Simulation summary

Compound  Symmetry  System  Theory  Remark  Result
NZP-type SrZr₄(PO₄)₆  -  n-type carriers  r2SCAN with spin–orbit coupling  The electrons are so heavy that they may hop rather than move in bands, which the calculation assumes  Seebeck coefficient (1e+18 cm⁻³ doping, 300 K) -727 uV/K; Seebeck coefficient (1e+19 cm⁻³ doping, 300 K) -529 uV/K; Seebeck coefficient (1e+20 cm⁻³ doping, 300 K) -330 uV/K; Seebeck coefficient (1e+21 cm⁻³ doping, 300 K) -123 uV/K
BaSbTe₂F  P4/nmm  -  r2SCAN+rVV10  -  EFG Vzz (Ba) 4.27 ×10²¹ V/m²; η of the EFG at Ba 0.00; Ba NQCC (absolute value) 24.3 MHz; Ba NQR frequency ν_NQR (highest line) 12.2 MHz; EFG Vzz (Sb) -9.18 ×10²¹ V/m²; η of the EFG at Sb 0.00
InSCl  P2₁/c  -  r2SCAN+rVV10  -  S NQCC (absolute value) 9.99 MHz; S NQR frequency ν_NQR (highest line) 5.18 MHz; EFG Vzz (Cl) -3.56 ×10²¹ V/m²; η of the EFG at Cl 0.94; Cl NQCC (absolute value) 7.03 MHz; Cl NQR frequency ν_NQR (highest line) 4.00 MHz
Cs₄B₂O₅  Cm  -  DFT-r2SCAN  -  me* at 8° from [10−1] 0.54 m0; electron effective mass along [010] 0.56 m0; me* at 10° from [101] 0.61 m0
Ag₂Cr₂TiSe₆  P-31m  neutral missing Ag atom (VAg), silver chemical potential at its upper limit  DFT-r2SCAN  -  unrelaxed formation energy E_f 0.04 eV
La₂GaN₃  C2/c  Cr-on-Ga substitution (CrGa)  DFT-HSE06  -  transition level ε(+3/+2) measured from the VBM 1.06 eV; transition level ε(+3/+2) measured down from the CBM 1.56 eV; transition level ε(+2/+1) measured from the VBM 1.28 eV; transition level ε(+2/+1) measured down from the CBM 1.35 eV; transition level ε(+1/0) measured from the VBM 2.15 eV; transition level ε(+1/0) measured down from the CBM 0.48 eV
Ge₃N₂O₃  Cmcm  -  DFT-PBEsol  -  lowest Γ-point phonon frequency excluding acoustic modes (imaginary reported as negative) 67.88 cm⁻¹; mean clamped-ion dielectric constant 5.301; directionally averaged long-wavelength refractive index 2.302
Fm-3m LaSe(100) on Fm-3m MgO(100)  -  -  r2SCAN+rVV10  -  minimum interfacial distance 2.96 Å; interface dipole potential 0.827 eV
HfTi₂P  Cmcm  -  DFT-r2SCAN  -  L* value 75; CIELAB red-green coordinate a* 4; CIE 1976 b* coordinate 1; C* value in CIELAB color space 4
Sr2FeMoO6  I4/m  -  r2SCAN+U  -  nearest-neighbour bond length d(Mo–O) 1.90 Å; nearest-neighbour bond length d(Fe–O) 2.01 Å; nearest-neighbour bond length d(Sr–O) 2.60 Å
RbCd(CO₃)F  P-6c2  -  DFT-HSE06  -  electronic part of the relative permittivity (εel) 2.47; real part of the refractive index 1.57; refractive index anisotropy (Δn) 0.118; electronic zero-frequency reflectivity R(0) 0.049; high-frequency polarizability α∞ 8.41 Å³ per formula unit
La₃Mg₄In₄  Immm  -  DFT-r2SCAN  -  L* value 83; CIELAB red-green coordinate a* -3; CIE 1976 b* coordinate 2; C* value in CIELAB color space 4